First-principles data

Compound & Symmetry & System & Theory & Calculated band-gap energy [eV] \\
\hline
Nb$_3$W & Pm$\bar{3}$n, no. 223 & +2.25% shear strain between [001] and [110] & SCAN & 0.00 \\
MgAl$_2$Si$_4$C$_6$ & P$\bar{3}$m1, no. 164 & - & r2SCAN & 2.34 \\